Computed values

HfZrPt2Ga4 [Amm2], at 16 GPa by r2SCAN+rVV10 -> D(E) averaged from about 0.2 eV below to about 0.2 eV above EF 0.297 states/eV per atom